Computed values

r²SCAN gives dicalcium germanide (Ca2Ge) (Fm-3m) a cell volume of 369.0 Å³ and a number of formula units Z of 4.